With DFT-r2SCAN, we obtain for Sr6AlRu2O12 (space group C2/m) a mean phonon frequency of 300 cm-1, a Debye temperature of the mean phonon frequency of 575 K, a widest phonon gap of 50 cm-1, a zero point energy of 55.8 meV/atom and an isochoric specific heat at 298 K of 0.454 J/(g K).
Calculations on the strontium aluminum phosphide Sr3AlP3 (space group No. 64) with r2SCAN+rVV10 yield a mean phonon frequency (Sr) of 110 cm-1, a mean phonon frequency (Al) of 308 cm-1 and a mean phonon frequency (P) of 226 cm-1.
Calculations on GdFeO3-type BiMnO3 with r2SCAN+U yield a mean phonon frequency (Bi) of 92 cm-1, a mean phonon frequency (Mn) of 269 cm-1 and a mean phonon frequency (O) of 352 cm-1.
With r2SCAN+rVV10, we obtain for K2NaInP2 (space group Ibam) a mean phonon frequency (K) of 104 cm-1, a mean phonon frequency (Na) of 179 cm-1, a mean phonon frequency (In) of 119 cm-1 and a mean phonon frequency (P) of 211 cm-1.
With r2SCAN+rVV10, we obtain for Tb6OsI10 (space group P-1) a mean phonon frequency of 89 cm-1, a Debye temperature of the mean phonon frequency of 172 K, a widest phonon gap of 8 cm-1, a zero point energy of 16.6 meV/atom and an isochoric specific heat at 298 K of 0.173 J/(g K).
With DFT-r2SCAN, we obtain for the lithium phosphide LiP5 (space group No. 33) a mean phonon frequency (Li) of 232 cm-1 and a mean phonon frequency (P) of 293 cm-1.
With DFT-r2SCAN, we obtain for TmWO4Cl (space group No. 2) a mean phonon frequency (Tm) of 129 cm-1, a mean phonon frequency (W) of 207 cm-1, a mean phonon frequency (O) of 459 cm-1 and a mean phonon frequency (Cl) of 170 cm-1.
With DFT-r2SCAN, we obtain for the lanthanum uranium oxide La6UO12 (space group No. 148) a mean phonon frequency (La) of 140 cm-1, a mean phonon frequency (U) of 167 cm-1 and a mean phonon frequency (O) of 350 cm-1.
With r2SCAN+U, we obtain for Y2MnPdO6 (space group P21/c) a mean phonon frequency (Y) of 174 cm-1, a mean phonon frequency (Mn) of 332 cm-1, a mean phonon frequency (Pd) of 183 cm-1 and a mean phonon frequency (O) of 403 cm-1.
With DFT-r2SCAN, we obtain for CuAl2-type AgIn2 a mean phonon frequency (Ag) of 90 cm-1 and a mean phonon frequency (In) of 75 cm-1.
With r2SCAN+rVV10, we obtain for ordered Cd0.5Zn0.5SnSb2 (space group No. 82) a mean phonon frequency (Cd) of 100 cm-1, a mean phonon frequency (Zn) of 138 cm-1, a mean phonon frequency (Sn) of 125 cm-1 and a mean phonon frequency (Sb) of 120 cm-1.
Calculations on the rubidium calcium hydride Rb4Ca3H10 (space group No. 139) with DFT-r2SCAN yield a mean phonon frequency (Rb) of 66 cm-1, a mean phonon frequency (Ca) of 175 cm-1 and a mean phonon frequency (H) of 702 cm-1.
With DFT-r2SCAN, we obtain for mu-Nb6Co7 (space group R-3m) a mean phonon frequency (Nb) of 156 cm-1 and a mean phonon frequency (Co) of 206 cm-1.
With DFT-r2SCAN, we obtain for DyBi2O4Br (space group No. 123) a mean phonon frequency (Dy) of 128 cm-1, a mean phonon frequency (Bi) of 115 cm-1, a mean phonon frequency (O) of 394 cm-1 and a mean phonon frequency (Br) of 84 cm-1.
With DFT-r2SCAN, we obtain for CsSbF6 (space group No. 148) a mean phonon frequency (Cs) of 58 cm-1, a mean phonon frequency (Sb) of 241 cm-1 and a mean phonon frequency (F) of 305 cm-1.
With DFT-r2SCAN, we obtain for the praseodymium tin sulfide Pr2SnS5 (space group No. 55) a mean phonon frequency of 186 cm-1, a Debye temperature of the mean phonon frequency of 356 K, a widest phonon gap of 0 cm-1, a zero point energy of 34.6 meV/atom and an isochoric specific heat at 298 K of 0.329 J/(g K).
Calculations on calcium-ferrite-type CaGa2O4 (space group Pnma) with DFT-r2SCAN yield a mean phonon frequency (Ca) of 254 cm-1, a mean phonon frequency (Ga) of 231 cm-1 and a mean phonon frequency (O) of 452 cm-1.
Calculations on Ni(NO3)2·2H2O (space group No. 14) with r2SCAN+U+rVV10 yield a mean phonon frequency (Ni) of 215 cm-1, a mean phonon frequency (N) of 941 cm-1, a mean phonon frequency (H) of 1686 cm-1 and a mean phonon frequency (O) of 487 cm-1.
Calculations on ordered CdSe0.5S0.5 (space group No. 115) with r2SCAN+rVV10 yield a mean phonon frequency (Cd) of 99 cm-1, a mean phonon frequency (Se) of 151 cm-1 and a mean phonon frequency (S) of 245 cm-1.
Calculations on ordered Mg0.5Zn0.5Te (space group No. 115) with r2SCAN+rVV10 yield a mean phonon frequency (Mg) of 236 cm-1, a mean phonon frequency (Zn) of 132 cm-1 and a mean phonon frequency (Te) of 104 cm-1.
With DFT-r2SCAN, we obtain for YMgO(BO3) (space group No. 62) a mean phonon frequency (Y) of 206 cm-1, a mean phonon frequency (Mg) of 275 cm-1, a mean phonon frequency (B) of 886 cm-1 and a mean phonon frequency (O) of 473 cm-1.
Calculations on the silver aluminum chromium sulfide Ag2AlCr2S6 (space group No. 12) with DFT-r2SCAN yield a mean phonon frequency (Ag) of 81 cm-1, a mean phonon frequency (Al) of 287 cm-1, a mean phonon frequency (Cr) of 222 cm-1 and a mean phonon frequency (S) of 270 cm-1.
Calculations on the potassium iron sulfide KFe2S3 (space group No. 63) with DFT-r2SCAN yield a mean phonon frequency (K) of 75 cm-1, a mean phonon frequency (Fe) of 212 cm-1 and a mean phonon frequency (S) of 233 cm-1.
Calculations on AgAsSeS (space group No. 6) with DFT-r2SCAN yield a mean phonon frequency of 135 cm-1, a Debye temperature of the mean phonon frequency of 259 K, a widest phonon gap of 129 cm-1, a zero point energy of 25.1 meV/atom and an isochoric specific heat at 298 K of 0.323 J/(g K).